Calculated properties

When NiAs-type platinum monobismuthide is calculated with phonons alone in r²SCAN, at 300 K, the electron mean free path λ at 300 K (r2SCAN) is 9.0 nm.
We ran phonons alone in r²SCAN, at 300 K on NaPd3Sn2 in P6mm and found that its electron mean free path λ at 300 K (r2SCAN) is 6.2 nm.
We ran phonons alone in r²SCAN, at 300 K on RhTe in P63/mmc and found that its electron mean free path λ at 300 K (r2SCAN) is 4.6 nm.
We ran phonons alone in r²SCAN, at 300 K on La2Al2I in P63/mmc and found that its electron mean free path λ at 300 K (r2SCAN) is 9.3 nm.